| Formula | Symmetry | Case | Theory | Remark | Result | measured |
|---|---|---|---|---|---|---|
| Pb4(BO3)2(SO4) | P21/c | with r2SCAN cell and atomic positions | HSE06 with spin-orbit coupling | - | calculated band gap 4.0 eV | band gap 4.03 eV (monoclinic) |
| CsRbAl2Br8 | R-3 | - | r2SCAN+rVV10 | - | quadrupole coupling size (Rb) 0.773 MHz; highest NQR line (Rb) 0.387 MHz; field gradient Vzz (Al) -0.25 ×10²¹ V/m²; field gradient's asymmetry (Al) 0.00; quadrupole coupling size (Al) 0.883 MHz; highest NQR line (Al) 0.265 MHz | - |
| ZnBe31O32 | P3m1 | - | HSE06 | - | calculated band gap 8.5 eV | - |
| Cs2KNbPo4 | I-42m | - | r2SCAN+rVV10 | - | electron effective mass 0.88 m_e | - |
| Ba3Si2As4 | C2/c | Te atom occupying an As lattice site (TeAs), 8f position, fractional coordinates 0.24, 0.43, 0.25, synthesis conditions most favouring the defect | r2SCAN+rVV10 with HSE06 band edges | - | formation energy with Fermi level in mid gap 0.86 eV | - |
| indium chromium sulfide In2CrS4 | Imma | - | r2SCAN | - | band centre from the Fermi level (filled shells, S 3p) -4.11 eV | - |
| intermetallic TaIrAl2 | P4/mmm | - | r2SCAN | - | interband ε2 (0.5 eV) 21; interband ε2 (0.75 eV) 27; interband ε2 (1 eV) 28; interband ε2 (1.25 eV) 27; interband ε2 (1.5 eV) 27; interband ε2 (2 eV) 24 | - |
| AlOCl (aluminium oxychloride) | Pca21 | - | r2SCAN+rVV10 | - | field gradient Vzz (Al) -1.99 ×10²¹ V/m²; field gradient's asymmetry (Al) 0.32; quadrupole coupling size (Al) 7.07 MHz; highest NQR line (Al) 2.08 MHz; field gradient Vzz (O) -5.68 ×10²¹ V/m²; field gradient's asymmetry (O) 0.08 | - |
| intermetallic Sc5CoPd4 | P4/mmm | - | r2SCAN | - | width of hyperbolic range 0.00 eV; mean interband ε2 from 800 to 2500 nm 19 | - |
| Ga3Al3As2Sb4 | Pmm2 | neutral Ga-on-Sb antisite (site 1 of 3), 24-atom cell, from the pure elements | PBEsol | doubtful | formation energy 1.4 eV | - |
| Ti3NbC4 | Cmmm | - | r2SCAN | - | percent change of axes for 1 percent of volume (a) 0.33; percent change of axes for 1 percent of volume (b) 0.34; percent change of axes for 1 percent of volume (c) 0.33 | - |
| intermetallic La2PdCu | Amm2 | - | r2SCAN | - | elastic constant (C44) 7.7 GPa; elastic constant (C55) 17.5 GPa; elastic constant (C66) 13.1 GPa | - |
| intermetallic ZrTi2Ni(110) surface | Cmcm | spin-paired calculation | r2SCAN | - | surface energy 2.3 J/m2 | - |
| Hg2Zn2Se3Te | C2 | - | PBE0 | - | highest zone-centre vibration of the computed cell 207.9 cm⁻¹ | - |
| copper gallium molybdenum oxide CuGaMo2O8 | C2/c | - | r2SCAN | - | r2SCAN gap without the coupling 0.54 eV | - |
| weberite-type Gd3NbO7 | Cmcm | - | r2SCAN | - | magnetic moment 0.6 μB/atom | - |